Al2CrTi2O8 (aluminum chromium titanium oxide) (space group Pc) / r2SCAN+U (remark: the magnetic order is undecided) / total spin moment per formula unit: 2.00 μB
intermetallic Cd3Pr (space group Fm-3m) / DFT (PBEsol) (remark: not the ground state) / total spin moment per formula unit: 2.39 μB
CuSiO3·H2O dioptase / SCAN / total spin moment per formula unit: 0.33 μB
intermetallic Sc2NbCo9 (space group R-3m) / r2SCAN meta-GGA / total spin moment per formula unit: 12.09 μB
gamma-MnO2 (space group C2/m) / r2SCAN+U / total spin moment per formula unit: 1.00 μB
stannite-type Cu2CoSiS4 / r2SCAN meta-GGA / total spin moment per formula unit: 0.00 μB
Pb2CdBr6 (space group P-31m) / r2SCAN+rVV10 / total spin moment per formula unit: 0.00 μB
CuSc4MnSe8 (copper scandium manganese selenide) (space group R3m) / r2SCAN+rVV10 (remark: another spin order may be lower) / total spin moment per formula unit: 4.00 μB
K2MoBr4F2 (space group Fmmm) / r2SCAN+U+rVV10 / total spin moment per formula unit: 0.00 μB
Cs3PuO4(OH)2·H2O (space group P21/c) / r2SCAN meta-GGA / total spin moment per formula unit: 1.00 μB
TiTa2Si6 (titanium tantalum silicide) (space group C222) / r2SCAN meta-GGA / total spin moment per formula unit: 0.00 μB
rhombohedral double perovskite lanthanum nickel manganese oxide / r2SCAN+U / total spin moment per formula unit: 5.0 μB
BiAlO3 (space group R3m) / HSE06+D3 / total spin moment per formula unit: 0.00 μB
cubic perovskite SrNbO3 / r2SCAN meta-GGA / total spin moment per formula unit: 0.00 μB
KOs2O5(OH) (space group Cc) / r2SCAN+rVV10 / total spin moment per formula unit: 0.00 μB
intermetallic LuCo3 (space group R-3m) / HSEsol / total spin moment per formula unit: 4.6 μB
tolbachite (CuCl2) (space group C2/m) / r2SCAN+D3(BJ) (remark: other calculations of this phase find no net moment) / total spin moment per formula unit: 1.00 μB
Ce2Pt3ZnSi4 (cerium platinum zinc silicide) (space group P-4m2) / r2SCAN meta-GGA / total spin moment per formula unit: 0.00 μB
half-Heusler TaRuSb / r2SCAN meta-GGA / total spin moment per formula unit: 0.00 μB
aluminium diboride (space group P6/mmm) / r2SCAN+rVV10 / total spin moment per formula unit: 0.00 μB
intermetallic Gd3RhZn2 (space group P4/mmm) / PBEsol+U (remark: another spin order may be lower) / total spin moment per formula unit: 22.05 μB
Rb2KNi3F9 (rubidium potassium nickel fluoride) (space group P4/mmm) / PBE+U (remark: another spin order may be lower) / total spin moment per formula unit: 2.00 μB
Pb3ZrTiRuO9 (space group Amm2) / r2SCAN+rVV10 (remark: another spin order may be lower) / total spin moment per formula unit: 2.00 μB
Fe3Au5 (space group P2/m) / r2SCAN meta-GGA (remark: not the ground state) / total spin moment per formula unit: 0.00 μB
intermetallic Fe2NiIr (space group Cmmm) / r2SCAN meta-GGA / total spin moment per formula unit: 0.00 μB
BaOsAsO6 (space group P312) / LDA (VWN) (remark: not the ground state) / total spin moment per formula unit: 1.57 μB
intermetallic AgCo5Al6 (space group Cmmm) / r2SCAN meta-GGA (remark: another spin order may be lower) / total spin moment per formula unit: 3.15 μB
Ca2CoO3 (calcium cobalt oxide) (space group Immm) / r2SCAN+rVV10 / total spin moment per formula unit: 1.00 μB
La2YbNiPt2Pb3 (space group Amm2) / r2SCAN meta-GGA / total spin moment per formula unit: 0.00 μB
La2Co3RuGe4 (lanthanum cobalt ruthenium germanide) (space group P-4m2) / DFT (PBEsol) (remark: other calculations of this phase find no net moment) / total spin moment per formula unit: 1.05 μB
intermetallic V2Ga5 (space group P4/mbm) / DFT (PBE) / total spin moment per formula unit: 0.00 μB
Ga3Al5O12 (gallium aluminum oxide) (space group C2/m) / HSE06 hybrid DFT / total spin moment per formula unit: 0.00 μB